First-principles data

[PBEsol] Hf2MnS4 (C2/m): unit cell volume = 250.0 Å³, number of formula units Z = 2
[PBEsol] Cu4In (Imma): unit cell volume (Z = 4) = 264.9 Å³, volume per atom = 13.24 Å³
[r2SCAN] VRh2Pt (Ama2): unit cell volume = 220.7 Å³, number of formula units Z = 4
[r2SCAN] Li14Mg4Cd2ZnSi7Te28 (I-4): unit cell volume (Z = 2) = 3442 Å³
[r2SCAN+rVV10] RbPd2AuS4 (Cmmm): unit cell volume = 429.4 Å³, number of atoms in the cell = 16
[rev-vdW-DF2] ω-Ta: unit cell volume (3 atoms) = 55.03 Å³
[PET-OMat-S (machine-learned potential)] BiFeTe3 (Pm-3m): unit cell volume (5 atoms) = 134.1 Å³
[PBEsol] W3MoSi8 (P2/m): unit cell volume (12 atoms) = 160.3 Å³